Computed values

rVV10 run on SnCd4Se4Te (R3m, No. 160), in the unit cell of SnGe4Se4Te finished: wavenumber of the lowest-lying optical phonon at the Brillouin zone centre (negative if imaginary) = 28.80 1/cm